Calculated properties

Within SevenNet-l3i5 (machine-learned potential), Fe<sub>3</sub>Pd<sub>8</sub> in C2/m is found to have a unit cell volume (Z = 2) of 321.7 Å³.

Within rSCAN, ScAlTa<sub>2</sub>O<sub>8</sub> in P2 is found to have a unit cell volume (12 atoms) of 130.1 Å³.

InGa<sub>2</sub>BN<sub>4</sub> in P3m1 was studied in PET-MAD-S 1.6 (machine-learned potential), where its unit cell volume equals 88.09 Å³ and its number of atoms in the cell equals 8.

Within r²SCAN, NaLiTiTeO<sub>6</sub> in R3 is found to have a unit cell volume (hexagonal axes, 30 atoms) of 352.3 Å³ and a volume per atom of 11.74 Å³.

rock-salt SnSe in Fm-3m was studied in r²SCAN, where its unit cell volume equals 217.8 Å³ and its number of formula units Z equals 4.

AcBeSi in P6<sub>3</sub>/mmc was studied in r²SCAN, where its unit cell volume equals 134.5 Å³, its number of atoms in the cell equals 6 and its volume per atom equals 22.41 Å³.

Ag<sub>3</sub>O<sub>2</sub> in R-3m was studied in MACE-MPA-0 (machine-learned potential), where its unit cell volume (hexagonal axes, Z = 3) equals 265.6 Å³.

Within r²SCAN, Ca<sub>2</sub>CeO<sub>4</sub> in Pbam is found to have a unit cell volume (Z = 2) of 202.6 Å³ and a volume per atom of 14.47 Å³.

Lu3Cd in P63/mmc was studied in r²SCAN, where its unit cell volume (Z = 2) equals 210.2 Å³.

SNF<sub>3</sub> in Pnma was studied in r2SCAN+D3(BJ), where its unit cell volume equals 284.2 Å³ and its number of formula units Z equals 4.

Within r2SCAN+rVV10, AgGa<sub>6</sub>Br<sub>6</sub>Cl<sub>5</sub> in P1 is found to have a unit cell volume (Z = 1) of 500.6 Å³.

Within PET-OMat-S (machine-learned potential), Cu<sub>2</sub>V<sub>2</sub>O<sub>7</sub> (copper pyrovanadate) in C2/m is found to have a unit cell volume of 329.3 Å³ and a number of formula units Z of 2.

Within r2SCAN+rVV10, TiMnIrPt in F-43m is found to have a unit cell volume of 236.6 Å³ and a number of formula units Z of 4.

Within r2SCAN+rVV10, Tl<sub>2</sub>Ag<sub>2</sub>TeS in P2<sub>1</sub>/m is found to have a unit cell volume of 297.7 Å³ and a number of formula units Z of 2.

Within r²SCAN, MgNiSi3 in Cmmm is found to have a unit cell volume (20 atoms) of 306.0 Å³ and a volume per atom of 15.30 Å³.

Within GGA-PBE, CaMgPt6O8 in Pm-3 is found to have a unit cell volume of 197.2 Å³ and a number of formula units Z of 1.